r2SCAN+rVV10 with HSE06 band edges predicts that LuMg(100) deposited on CaSe(100) (remark: this method failed a lab check: a barrier's change between two metals on one substrate) has an n-type Schottky barrier height of 0.106 eV and a p-type Schottky barrier height of 2.74 eV. r2SCAN predicts that Ag3 Cl2 F3 (space group Cm, monoclinic) has a free-carrier plasma frequency of 1.66 eV, a root mean square (RMS) electron velocity on the Fermi surface of 2.28 ×10⁵ m/s, a ρ<sub>0</sub> × λ of 47.6 ×10⁻¹⁶ Ω m², a min. plasma freq. of 0.46 eV, a Drude plasma energy (maximum over directions) of 2.78 eV and a best-axis ρλ of 18.4 ×10⁻¹⁶ Ω m². r2SCAN+U predicts that Al1 Cr1 F8 Na2 (space group Cmmm, orthorhombic) has an electron band mass of 6.00 m_e. r2SCAN predicts that Rh4 Sb4 Sr3 (space group I-43m, cubic) has a magnetic moment at the Rh site of 0.34 μB and a magnetic moment at the Sb site of 0.04 μB. r2SCAN predicts that a neutral C interstitial in Nb3TiC2Ge2 (space group P3m1) (32-atom cell, from the pure elements) has a formation energy E<sub>f</sub> of 1.14 eV. Boltzmann equation in the hybrid HSE06 predicts that Fe4 Li3 Ni1 O8 (space group P-4m2, tetragonal) (temperature: 300) (remark: without scattering by spins, k-mesh untested) has a HSE06 lattice thermal conductivity κ<sub>lat</sub> at room temperature, averaged over x, y and z of 4.8 W m-1 K-1, a smallest principal value of the HSE06 BTE lattice thermal conductivity tensor at room temperature of 4.24 W m-1 K-1 and a HSE06 Boltzmann-transport lattice thermal conductivity anisotropy (highest/lowest direction) at room temperature of 1.23. r2SCAN gives monoclinic AlNbO<sub>4</sub> (300 K) a phonon frequency at which cumulative κ<sub>lat</sub> reaches 50% of the total of 84 cm⁻¹ and a phonon frequency at which cumulative κ<sub>lat</sub> reaches 90% of the total of 235 cm⁻¹. r2SCAN gives a (001)-oriented Pt2 Sc1 Sn2 V1 surface (space group Pmn2<sub>1</sub>, orthorhombic) (top layer Pt, then ScVSn<sub>2</sub>, from the bulk band edges) a surface electron affinity of 3.87 eV. r2SCAN gives Ag4 Ge2 Sc3 (space group P-62m, hexagonal) an unscreened Drude plasma energy of 3.70 eV, a minimum unscreened plasma energy over polarizations of 3.21 eV, a position of the lowest plasmon resonance of 11.68 eV, a solar absorptance of an opaque sample of 48 %, a luminous transmittance of a 10 nm thick film of 20 % and a width of the photon-energy range with hyperbolic dispersion of 0.00 eV. r2SCAN gives Cu2 Mg2 P4 Sr3 (space group P-3m1, trigonal) a rate of change of the band gap with pressure of -10.6 meV/GPa, a calculated volume deformation potential of the band gap a<sub>V</sub> of 0.68 eV and a hydrostatic bulk modulus of 64.6 GPa. LDA predicts that B2 Hf1 Zr1 (space group P4/mmm, tetragonal) has a lowest zone-centre optic mode frequency (negative when imaginary) of 142.2 cm⁻¹. r2SCAN gives Cr2 Ga1 V1 (space group Ama2, orthorhombic) a density of states at the Fermi energy of 0.52 per eV per atom.